At the MACE-MPA-0 (machine-learned potential) level, MgNiSc in P-62m shows a cell volume of 160.7 Å³ and a number of formula units Z of 3.

According to GGA-PBEsol, Sr2ZrNbO6 in P4/mmm has a volume of the conventional unit cell of 135.5 Å³ and a number of atoms in the cell of 10.

According to r²SCAN, AuLi5N2 in C2/m has a unit cell volume (16 atoms) of 179.5 Å³.

At the MS2 level, GaSb shows a unit-cell volume (8 atoms) of 228.1 Å³.